Computed values

hexagonal Gd2O3 [P-3m1]
functional: r²SCAN
unit-cell volume: 71.00 Å³
number of atoms in the cell: 5

ZnCuLaGe₂ [#119]
functional: GGA-PBEsol
unit-cell volume (10 atoms): 182.7 Å³

Na2Pb3I8 [C2/m]
functional: r²SCAN+rVV10
unit-cell volume (26 atoms): 1064 Å³

K₂RbCsSe₂ [#99]
functional: GGA-PBEsol
unit-cell volume: 224.0 Å³
number of formula units Z: 1

IrRh2In4 [R-3m]
functional: GGA-PBEsol
unit-cell volume (hexagonal axes): 379.8 Å³
number of atoms in the cell: 21
volume per atom: 18.09 Å³

Ba7Ru2O12 [P21]
functional: r²SCAN
unit-cell volume (Z = 2): 743.8 Å³

Ge₂Sn₄S₄TeSe [#8]
functional: GGA-PBEsol
unit-cell volume: 1142 Å³
number of formula units Z: 4
volume per atom: 23.78 Å³

Li5Sc4WIr4AuSn5 [I-4]
functional: r²SCANh
unit-cell volume: 660.8 Å³
number of formula units Z: 2

PbInSrH [#156]
functional: r²SCAN
unit-cell volume: 102.3 Å³
number of atoms in the cell: 4

CuLiSb [#186]
functional: GGA-PBEsol
unit-cell volume (Z = 2): 104.5 Å³

NbYSe₄ [#15]
functional: MACE-MPA-0 (machine-learned potential)
unit-cell volume: 605.2 Å³
number of atoms in the cell: 24
volume per atom: 25.22 Å³

SnS₃ [#11]
functional: r²SCAN+rVV10
unit-cell volume: 195.3 Å³
number of formula units Z: 2
volume per atom: 24.41 Å³

PbCsIF₂ [#123]
functional: GGA-PBE
unit-cell volume (Z = 1): 167.8 Å³

CoIr2Ge4 [C2/m]
functional: r²SCAN
unit-cell volume (Z = 2): 212.7 Å³

NaTa3O8 [Ibam]
functional: r²SCAN
unit-cell volume: 529.9 Å³
number of atoms in the cell: 48

CaZnGe [P63/mmc]
functional: SevenNet-0 (machine-learned potential)
unit-cell volume: 132.4 Å³
number of formula units Z: 2

Pt₇Cs₂ [#175]
functional: r²SCAN
unit-cell volume: 268.1 Å³
number of atoms in the cell: 9

LiRh₂Zr [#123]
functional: PET-OMat-S (machine-learned potential)
unit-cell volume: 61.19 Å³
number of atoms in the cell: 4

SnNb₂Ti [#123]
functional: r²SCAN
unit-cell volume: 73.28 Å³
number of formula units Z: 1
volume per atom: 18.32 Å³

Sn₂Sr₅Ge [#140]
functional: r²SCAN
unit-cell volume (32 atoms): 1131 Å³

NiTa₂Se₇ [#12]
functional: r²SCAN+rVV10
unit-cell volume (40 atoms): 864.0 Å³

MgZnO2 [R-3m]
functional: PBE+U+D3(BJ)-ATM
unit-cell volume (hexagonal axes): 116.0 Å³
number of atoms in the cell: 12

Cd₂Pd₅Th [#55]
functional: r²SCAN
unit-cell volume (16 atoms): 290.6 Å³

MnMg₂Cl₆ [#12]
functional: r²SCAN+rVV10
unit-cell volume (18 atoms): 400.2 Å³

CdCu₅BaP₂ [#123]
functional: r²SCAN
unit-cell volume: 152.5 Å³
number of formula units Z: 1
volume per atom: 16.94 Å³

TiCa₃O₄ [#166]
functional: r²SCAN+U
unit-cell volume (hexagonal axes): 308.4 Å³
number of formula units Z: 3

K4V2O5S2 [C2/m]
functional: r²SCAN
unit-cell volume: 539.5 Å³
number of atoms in the cell: 26

BeHg₃Te₂Cl₄ [#9]
functional: r²SCAN+rVV10
unit-cell volume: 1117 Å³
number of formula units Z: 4

V11Co2Rh3 [P-4m2]
functional: r²SCAN
unit-cell volume: 206.9 Å³
number of formula units Z: 1

Cs2Pb2Cl3Br3 [P-4m2]
functional: PET-OMAD-S (machine-learned potential)
unit-cell volume: 380.7 Å³
number of formula units Z: 1
volume per atom: 38.07 Å³

KHO [#4]
functional: DFT-LDA
unit-cell volume: 71.16 Å³
number of atoms in the cell: 6

Pb₃Cs₄P₄S₁₅ [#1]
functional: r²SCAN
unit-cell volume: 795.3 Å³
number of formula units Z: 1